First-principles data

| Compound | Space group | System | measured | Functional | Remark | Result |
|---|---|---|---|---|---|---|
| MnAl2TiO6 | R3 | - | - | r2SCAN+U | - | mean Bader effective charge QB of Mn 1.55 e; mean Bader effective charge QB of Al 2.59 e; mean Bader effective charge QB of Ti 2.36 e; mean Bader effective charge QB of O -1.52 e |
| trigonal V₆GeSn₅ | P3m1, #156 | - | - | r²SCAN | doubtful | theoretical density 5.470 g cm⁻³; average distance from each atom to its closest neighbor 2.410 angstrom; lattice parameter a 4.266 angstrom; c 18.72 angstrom; average V-site bond length (4 nearest neighbors) 2.538 angstrom |
| trigonal CaLaPt₂Ga₂ | P-3m1, #164 | - | - | r²SCAN | - | reflectivity (450 nm) 37 %; reflectivity (550 nm) 48 %; reflectivity (633 nm) 55 %; reflectivity (650 nm) 57 % |
| trigonal Ag₂Rh₄Ir₆Sb₈Te₇Se₉ | P3, #143 | - | - | r2SCAN+rVV10 | - | shear modulus G 67 GPa; modulus of elasticity in tension 170 GPa |
| triclinic BaAu₂GeSeS₃ | P1, #1 | - | - | r2SCAN+rVV10 | - | 44 component of the elastic stiffness tensor in Voigt notation 9.0 GPa; 55 component of the elastic stiffness tensor in Voigt notation 15.6 GPa; 66 component of the elastic stiffness tensor in Voigt notation 15.0 GPa; 14 component of the elastic stiffness tensor in Voigt notation 6.8 GPa; 15 component of the elastic stiffness tensor in Voigt notation -0.2 GPa; 16 component of the elastic stiffness tensor in Voigt notation 1.1 GPa |
| tetragonal Ti₂TaRh₃ | P4/mmm, #123 | - | - | r²SCAN | - | DOS at the Fermi level (SOC included) 1.01 per eV per atom; cohesive energy per atom with spin-orbit coupling (SOC) 6.12 eV per atom |
| hexagonal CaNi₆P₄ | P-6m2, #187 | - | - | r²SCAN | - | ωp 3.56 eV; Fermi-surface rms average of vF 3.54 ×10⁵ m/s; interconnect figure of merit ρλ 14.3 ×10⁻¹⁶ Ω m²; plasma frequency along the direction where it is lowest 3.35 eV; highest plasma frequency ωp in any direction 3.93 eV; figure of merit ρλ along the optimal transport axis 11.6 ×10⁻¹⁶ Ω m² |
| triclinic ytterbium selenite fluoride (Yb(SeO₃)F) | P-1, #2 | - | - | r²SCAN | - | me* (18° from [1−10]) 18 m0; me* (20° from [110]) 20 m0; electron effective mass at 20° from the normal to the ab plane 26 m0 |
| tetragonal Tl₂AlGaS₄ | I-42m, #121 | - | - | SevenNet-l3i5 (machine-learned potential) | without LO-TO splitting | ω_max(Γ) 423 1/cm |
| LiEu2(CN2)Br3 | Fd-3m | - | - | HSE | - | calculated energy band gap 3.10 eV |
| hexagonal NaC₆ | P6/mmm, #191 | - | - | r2SCAN+rVV10 | - | mean linear thermal expansion coefficient at 300 K within the full quasi-harmonic approximation (r2SCAN) 23.9 10⁻⁶/K; percentage of the positive CTE contribution offset by negative-Grüneisen modes at 300 K (r2SCAN) 1 %; product of the modulus of elasticity E and the squared mean coefficient of linear thermal expansion at 300 K from r2SCAN with van der Waals corrections 81.5 J/(m³ K²) |
| KEuIrH6 | F-43m | - | - | r2SCAN shifted to the HSE06 gap | - | long-wavelength limit of the optical refractive index n∞ 1.95; high-frequency dielectric constant ε∞ 3.80; optical constant n at 589 nm 2.07; direct absorption edge (α = 1 μm⁻¹) 2.40 eV; calculated absorption onset energy minus bandgap 0.01 eV; direct absorption edge (α = 10 μm⁻¹) 2.80 eV |
| tetragonal GeSi₅ | I-4m2, #119 | under uniaxial strain of -2.4% in the [001] direction | - | GFN1-xTB (tight binding) | - | average volume per atom 22.2 Å3/atom |
| monoclinic Ba₆Si₂O | P2₁/c, #14 | Ba self-interstitial | - | the study of a defect in DD-RSH-CAM (with r2SCAN's lattice and size correction) | - | acceptor charge transition level (CTL) of the defect above EV in DD-RSH-CAM 0.16 eV |
| trigonal Ca₂MgNiGa₆ | P-3m1, #164 | - | - | r²SCAN | - | shear modulus G 31.5 GPa; modulus of elasticity in tension 81.1 GPa; negative ratio of transverse to axial strain 0.29; theoretical density 4.91 g cm⁻³; inverse volume compressibility 62.7 GPa; elastic anisotropy (universal index) 1.2 |
| Nb2O5 | Cmmm | - | Nb2O5 (orthorhombic, Pbam): band gap 3.5 eV | HSE | - | calculated lowest direct bandgap 3.56 eV |